Simulation summary

With DFT (r2SCAN), we obtain for CoRu5Sn6 (C2/m) a volume of the unit cell (24 atoms) of 465.8 Å³.

With DFT (r2SCAN), we obtain for TaMoC (C2/m) a volume of the unit cell (Z = 4) of 157.8 Å³.

With EAM (force field), we obtain for MoCo2Ni (I4/mmm) (remark: doubtful: it relaxed to a cell whose proportions differ from the given one's by over 8%) a volume of the unit cell (8 atoms) of 97.28 Å³ and a volume per atom of 12.16 Å³.

With hybrid DFT (HSE06), we obtain for half-Heusler TiNiGe (F-43m) a volume of the unit cell of 176.0 Å³ and a number of atoms in the cell of 12.